Computed values

Q: What does r2SCAN give for orthorhombic intermetallic Ti2VAl3 in No. 65?
A: The mean field temperature is 788 K and the Curie Weiss temperature is -343 K.

Task: estimate the r2SCAN result for Ba6Mn5O15 in R32.
Answer: mean field temperature 447 K, Curie Weiss temperature -454 K and slowest magnon speed 3.0 km/s

Task: estimate the r2SCAN result for K3LiOs2O9 in P63/mmc.
Answer: mean field temperature 501 K, Curie Weiss temperature 501 K and magnon bandwidth 552 meV

Q: What does r2SCAN give for tetragonal silver fluoride Ag3F4 in No. 139?
A: The mean field temperature is 208 K, the Curie Weiss temperature is 152 K and the magnon bandwidth is 1680 meV.

Q: What does r2SCAN give for monoclinic gadolinium vanadium oxide GdVO3 in No. 7?
A: The mean field temperature is 302 K, the Curie Weiss temperature is -55 K, the magnon bandwidth is 106 meV, the fastest magnon speed is 2.0 km/s and the slowest magnon speed is 1.2 km/s.
In experiments on GdVO3 (distorted perovskite, Pnma), the Curie-Weiss temperature is -40 K (annealed sample, magnetic susceptibility).